Simulation summary

Calculations on HoPtSn in P-62m with r2SCAN yield a thermal pressure slope ∂Pth/∂T along a at 300 K of 4.0 MPa/K, a thermal pressure coefficient along the b axis at 300 K of 4.0 MPa/K and a thermal pressure slope ∂Pth/∂T along c at 300 K of 3.9 MPa/K.
Calculations on tetragonal CaCo2Si2 in I4/mmm, #139 with r2SCAN yield a thermal pressure slope ∂Pth/∂T along a at 300 K of 3.5 MPa/K, a thermal pressure coefficient along the b axis at 300 K of 3.5 MPa/K and a thermal pressure slope ∂Pth/∂T along c at 300 K of 3.2 MPa/K.
With r2SCAN, we obtain for hexagonal SrTa4O11 in P6_322, #182 a thermal pressure slope ∂Pth/∂T along a at 300 K of 3.1 MPa/K, a thermal pressure coefficient along the b axis at 300 K of 3.1 MPa/K and a thermal pressure slope ∂Pth/∂T along c at 300 K of 1.2 MPa/K.
Calculations on orthorhombic cadmium diphosphide with r2SCAN yield a thermal pressure slope ∂Pth/∂T along a at 300 K of 1.2 MPa/K, a thermal pressure coefficient along the b axis at 300 K of 1.3 MPa/K and a thermal pressure slope ∂Pth/∂T along c at 300 K of 1.2 MPa/K.